Calculated properties

With HSE06+D3, we obtain for Mg₄As₂Te [P6₃/mmc] a cell volume (14 atoms) of 298.3 Å³ and a volume per atom of 21.31 Å³.
Calculations on Tc₃Zr₂Si [P6₃/mmc] with r²SCAN yield a cell volume (12 atoms) of 198.2 Å³ and a volume per atom of 16.52 Å³.
Calculations on RuPd₃ [Imm2] with PBEsol yield a cell volume (8 atoms) of 113.8 Å³.
With r²SCAN, we obtain for magnesium sulphide [F4̄3m] a cell volume (Z = 4) of 181.6 Å³.
Calculations on BiKCsF₆ [P3m1] with r²SCAN yield a cell volume of 164.6 Å³ and a number of atoms in the cell of 9.
Calculations on CuSr₂O₂Se [P4/mmm] with r2SCAN+rVV10 yield a cell volume (Z = 1) of 104.8 Å³.
Calculations on TlAgNa₂Cl₆ [R3] with PBEsol yield a cell volume (hexagonal axes) of 741.9 Å³ and a number of atoms in the cell of 30.
With r²SCAN, we obtain for YAgSb2 [P4/nmm] a cell volume (Z = 2) of 196.9 Å³.
With r²SCAN, we obtain for BaFCl [P6̄m2] a cell volume (Z = 1) of 74.08 Å³.
With r2SCAN+U, we obtain for NiZnSr₃O₆ [R3̄c] a cell volume (hexagonal axes, 66 atoms) of 846.1 Å³ and a volume per atom of 12.82 Å³.
Calculations on PdCuO₂ [I4₁22] with r2SCAN+U yield a cell volume (16 atoms) of 185.9 Å³ and a volume per atom of 11.62 Å³.
With r²SCAN, we obtain for cubic barium difluoride [Fm3̄m] a cell volume of 237.7 Å³ and a number of atoms in the cell of 12.
With PBE, we obtain for K2TiAs2 [Ibam] a cell volume of 642.8 Å³ and a number of formula units Z of 4.
With SevenNet-0+D3(BJ) (machine-learned potential), we obtain for W₂SSeTe₂ [P3m1] a cell volume (6 atoms) of 129.0 Å³ and a volume per atom of 21.50 Å³.
With LDA, we obtain for K₂ClF [P4/mmm] a cell volume (Z = 1) of 94.31 Å³ and a volume per atom of 23.58 Å³.
Calculations on B₆N [R3̄m] with r²SCAN yield a cell volume (hexagonal axes) of 311.2 Å³ and a number of atoms in the cell of 42.
With r²SCAN, we obtain for PbCdAg₂Te₄ [Fmm2] a cell volume of 1113 Å³ and a number of atoms in the cell of 32.
Calculations on As₂O₂S [P2₁/c] with r2SCAN+rVV10 yield a cell volume of 380.0 Å³, a number of atoms in the cell of 20 and a volume per atom of 19.00 Å³.
With LDA, we obtain for RhLiRbF₆ [P312] a cell volume (9 atoms) of 135.1 Å³ and a volume per atom of 15.01 Å³.
With r²SCAN, we obtain for CoHf₂₆ [I23] a cell volume of 1180 Å³ and a number of formula units Z of 2.
Calculations on AlGa₂P₂Sb [Imm2] with PBEsol yield a cell volume of 274.0 Å³, a number of atoms in the cell of 12 and a volume per atom of 22.83 Å³.
With r2SCAN+D3(BJ), we obtain for GeF4 [C2/c] a cell volume (20 atoms) of 269.8 Å³.
Calculations on Sc₃MgSe [Cmmm] with r²SCAN yield a cell volume (Z = 4) of 498.4 Å³ and a volume per atom of 24.92 Å³.
Calculations on HfLu₂O₄Se [R3̄m] with r²SCAN yield a cell volume (hexagonal axes) of 337.7 Å³ and a number of atoms in the cell of 24.
With r2SCAN+rVV10, we obtain for KDyMgCl6 [P-31c] a cell volume of 510.3 Å³ and a number of atoms in the cell of 18.
With r²SCAN, we obtain for NaSnF3 [P63mc] a cell volume of 177.0 Å³ and a number of formula units Z of 2.
With LDA, we obtain for GeSi4C5 [R3m] a cell volume (hexagonal axes) of 310.3 Å³ and a number of atoms in the cell of 30.
With PBEsol, we obtain for Ba2ZrRuO6 [Fm-3m] a cell volume (40 atoms) of 539.6 Å³.
Calculations on SnVZr [I4/mmm] with r²SCAN yield a cell volume (12 atoms) of 235.0 Å³ and a volume per atom of 19.59 Å³.
Calculations on Al₃CuPd₂ [P3̄m1] with vdW-DF yield a cell volume of 89.35 Å³ and a number of formula units Z of 1.
With LDA, we obtain for Ga6NPAs4 [Pm] a cell volume of 235.6 Å³, a number of atoms in the cell of 12 and a volume per atom of 19.63 Å³.
Calculations on AlYSc₂O₆ [R3] with RPBE yield a cell volume (hexagonal axes) of 360.0 Å³ and a number of atoms in the cell of 30.